DD-r2SCANH gives coesite (SiO2) [C2/c] a theoretical energy band gap of 10.25 eV. In experiments on SiO2 (quartz, P3121), the band gap is 9.0 eV (approximate).
GW (G₀W₀@PBEsol) gives FLi [Fm-3m, No. 225] a theoretical energy band gap of 13.55 eV. As measured, it has a band gap of 14.2 eV.
HSE gives HgK2Te4Ti [I-42m, No. 121] (-3% (001) biaxial strain) a theoretical energy band gap of 1.87 eV.
r2SCAN+rVV10 gives AsLiO4RbTl [Cmc21, No. 36] a theoretical energy band gap of 4.21 eV.
HSEsol predicts that AlB2N2P [P3m1, No. 156] has a theoretical energy band gap of 0.76 eV.
HSE06@PBE gives Be2C [Fm-3m] (+3% biaxial strain in the (001) plane) a theoretical energy band gap of 1.42 eV.
DD-r2SCANH with spin-orbit coupling predicts that KCuC2 [P42/mmc] has a theoretical energy band gap of 3.95 eV.
HSE predicts that MnO4W [F-43m, No. 216] has a theoretical energy band gap of 5.02 eV.
HSE predicts that BH4Rb [P42/nmc, No. 137] has a theoretical energy band gap of 7.27 eV.
PBE+D3 gives a sheet of GeS (+0.75% uniaxial strain along a shortest lattice vector) a theoretical energy band gap of 1.79 eV.
HSE gives CaP2Pb2 [P63/mmc, No. 194] a theoretical energy band gap of 0.53 eV.
HSE06@PBE gives AgKO6Ta2 [P4/mmm, No. 123] ((2,2) superlattice) a theoretical energy band gap of 3.86 eV.